Simulation summary

MoS₂/SiH bilayer
functional: r2SCAN+rVV10 with HSE06 band edges
electron barrier from the lower sheet into the upper: -1.53 eV

PtTeSe/MoTeS bilayer
functional: r2SCAN+rVV10 with HSE06 band edges
electron barrier from the lower sheet into the upper: 0.177 eV

HfNBr on CdPSe3
functional: r2SCAN+rVV10 with HSE06 band edges
electron barrier from the lower sheet into the upper: -0.169 eV

SnSe₂/ZrNCl bilayer
functional: r2SCAN+rVV10 with HSE06 band edges
electron barrier from the lower sheet into the upper: -0.529 eV

GaS/SnSe bilayer
functional: r2SCAN+rVV10 with HSE06 band edges
electron barrier from the lower sheet into the upper: -0.335 eV

BiOBr/ZrSeS bilayer
functional: r2SCAN+rVV10 with HSE06 band edges
electron barrier from the lower sheet into the upper: 0.0478 eV

W₀.₂₅Mo₀.₇₅Se₂/MoSSe bilayer
functional: r2SCAN+rVV10 with HSE06 band edges
electron barrier from the lower sheet into the upper: -0.090 eV

MoSTe on MoS2
functional: r2SCAN+rVV10 with HSE06 band edges
electron barrier from the lower sheet into the upper: 0.806 eV

BN/WTeS bilayer
functional: r2SCAN+rVV10 with HSE06 band edges
electron barrier from the lower sheet into the upper: 3.35 eV

PtTeS/WS₂ bilayer
functional: r2SCAN+rVV10 with HSE06 band edges
electron barrier from the lower sheet into the upper: -1.41 eV

ZrNBr/HfNBr bilayer
functional: r2SCAN+rVV10 with HSE06 band edges
electron barrier from the lower sheet into the upper: -0.408 eV

Ca(OH)₂/PdSe₂ bilayer
functional: r2SCAN+rVV10 with HSE06 band edges
electron barrier from the lower sheet into the upper: 2.65 eV